{"compound": "KRuV2O8", "space_group": "C2/m", "method": "DFT (r2SCAN)", "atomic volume [Å³ per atom]": 15.6}